Computed values

Compound, Symmetry, Method, 11 component of the elastic stiffness tensor in Voigt notation [GPa], 12 component of the elastic stiffness tensor in Voigt notation [GPa], 13 component of the elastic stiffness tensor in Voigt notation [GPa], 22 component of the elastic stiffness tensor in Voigt notation [GPa], 23 component of the elastic stiffness tensor in Voigt notation [GPa], 33 component of the elastic stiffness tensor in Voigt notation [GPa]
K₂CuP₃S₉, "P2₁/c, no. 14", r2SCAN+rVV10, 54.7, 8.9, 12.4, 25.5, 10.6, 31.6